Hf₅Se₉Te [P3m1, #156], +2% biaxial strain in the (0001) plane by r2SCAN+D3(BJ) -> E_strain 8.446 meV per atom, ⟨σ∥⟩ (tension positive) 2.604 GPa